Simulation summary

VAg<sub>3</sub>Se<sub>2</sub>S<sub>2</sub> (space group No. 35), at 300 K
functional: r²SCAN+rVV10
cubic forces at classical thermal displacements percent of harmonic: 22
four phonon percent of heat carrying phonons scattering: 42
tunnelling percent of conductivity: 8

Au<sub>3</sub>Tm<sub>3</sub>Sb<sub>4</sub> (space group No. 220), at 300 K
functional: r²SCAN
cubic forces at classical thermal displacements percent of harmonic: 20
four phonon percent of heat carrying phonons scattering: 5
tunnelling percent of conductivity: 10

Ba3Cu3Sc4O12 (space group I4/mcm), at 600 K
functional: r²SCAN
cubic forces at classical thermal displacements percent of harmonic: 22
four phonon percent of heat carrying phonons scattering: 19
tunnelling percent of conductivity: 47

ZnSiAs<sub>2</sub> (space group No. 160), at 300 K
functional: r²SCAN
cubic forces at classical thermal displacements percent of harmonic: 18
four phonon percent of heat carrying phonons scattering: 11
tunnelling percent of conductivity: 0.00

BaBiRuO6 (space group P312), at 300 K
functional: r²SCAN
cubic forces at classical thermal displacements percent of harmonic: 15
four phonon percent of heat carrying phonons scattering: 7
tunnelling percent of conductivity: 4

stannite SnHgCu<sub>2</sub>S<sub>4</sub>, at 300 K
functional: r²SCAN
cubic forces at classical thermal displacements percent of harmonic: 24
four phonon percent of heat carrying phonons scattering: 36
tunnelling percent of conductivity: 7

rosiaite-type MnSb<sub>2</sub>O<sub>6</sub>, at 300 K
functional: r²SCAN+U
cubic forces at classical thermal displacements percent of harmonic: 13
four phonon percent of heat carrying phonons scattering: 5
tunnelling percent of conductivity: 2

MnY3O6 (space group #36), at 300 K
functional: r²SCAN+U
cubic forces at classical thermal displacements percent of harmonic: 15
four phonon percent of heat carrying phonons scattering: 10
tunnelling percent of conductivity: 17

Zn2GaO2N (space group Cmc21), at 300 K
functional: r²SCAN
cubic forces at classical thermal displacements percent of harmonic: 18
four phonon percent of heat carrying phonons scattering: 8
tunnelling percent of conductivity: 1

Rh<sub>2</sub>S<sub>3</sub>O<sub>12</sub> (space group No. 148), at 600 K
functional: r²SCAN
cubic forces at classical thermal displacements percent of harmonic: 19

MnGdCsSe<sub>3</sub> (space group No. 63), at 600 K
functional: r²SCAN+rVV10
cubic forces at classical thermal displacements percent of harmonic: 30
four phonon percent of heat carrying phonons scattering: 22
tunnelling percent of conductivity: 13

MoO2Te (space group P-1), at 600 K
functional: r²SCAN+U
cubic forces at classical thermal displacements percent of harmonic: 25
four phonon percent of heat carrying phonons scattering: 20
tunnelling percent of conductivity: 6